With r2SCAN + SOC, we obtain for holes in MgTe in R3m a largest ratio of power factor to scattering time at room temperature of 7.5 ×10¹⁰ W/(m K² s), a largest ratio of power factor to scattering time at 600 K of 19 ×10¹⁰ W/(m K² s) and a largest ratio of power factor to scattering time at 900 K of 30 ×10¹⁰ W/(m K² s).
With HSE06 + SOC, we obtain for conduction-band electrons in o-silicon monophosphide a largest ratio of power factor to scattering time at room temperature of 26 ×10¹⁰ W/(m K² s), a largest ratio of power factor to scattering time at 600 K of 62 ×10¹⁰ W/(m K² s) and a largest ratio of power factor to scattering time at 900 K of 93 ×10¹⁰ W/(m K² s).
With r2SCAN + SOC, we obtain for conduction-band electrons in tetragonal Ba3O5Sc2Se in P4/mmm a largest ratio of power factor to scattering time at room temperature of 4.5 ×10¹⁰ W/(m K² s), a largest ratio of power factor to scattering time at 600 K of 14 ×10¹⁰ W/(m K² s) and a largest ratio of power factor to scattering time at 900 K of 23 ×10¹⁰ W/(m K² s).
With HSE06, we obtain for holes in NaErS2 in R-3m a maximum S²σ/τ at room temperature for abs(S) ≥ 100 μV/K of 16 ×10¹⁰ W/(m K² s).
Calculations on conduction-band electrons in cubic barium aluminum tantalate in Fm-3m with HSE06 + SOC yield a maximum S²σ/τ at room temperature for abs(S) ≥ 100 μV/K of 12 ×10¹⁰ W/(m K² s).
Calculations on conduction-band electrons in tetragonal As4CdSi2Zn in I-4 with r2SCAN + SOC yield a largest ratio of power factor to scattering time at room temperature of 16 ×10¹⁰ W/(m K² s), a largest ratio of power factor to scattering time at 600 K of 54 ×10¹⁰ W/(m K² s) and a largest ratio of power factor to scattering time at 900 K of 96 ×10¹⁰ W/(m K² s).
Calculations on conduction-band electrons in monoclinic CdCu2SeSnTe3 in Cm with r2SCAN + SOC (remark: The undoped crystal's own electrons and holes change the coefficient by 10 μV/K or more up to 10¹⁹ per cm³ at 300 K, up to 10¹⁹ at 600 K and up to 10²⁰ at 900 K, and the second set's often at heavier doping and lower temperature too. Those values hang on the gap, and on giving electrons and holes the same relaxation time. r2SCAN usually makes a gap too narrow. HSE06 gives these bands a gap of 0.51 eV) yield a maximum S²σ/τ at room temperature for abs(S) ≥ 100 μV/K of 2.3 ×10¹⁰ W/(m K² s), a maximum S²σ/τ at 600 K for abs(S) ≥ 100 μV/K of 8.3 ×10¹⁰ W/(m K² s) and a maximum S²σ/τ at 900 K for abs(S) ≥ 100 μV/K of 16 ×10¹⁰ W/(m K² s).
With r2SCAN + SOC, we obtain for holes in the valence band of orthorhombic sodium perchlorate (remark: The holes are so heavy that they may hop rather than move in bands, which the calculation assumes) a largest ratio of power factor to scattering time at room temperature of 21 ×10¹⁰ W/(m K² s), a largest ratio of power factor to scattering time at 600 K of 28 ×10¹⁰ W/(m K² s) and a largest ratio of power factor to scattering time at 900 K of 29 ×10¹⁰ W/(m K² s).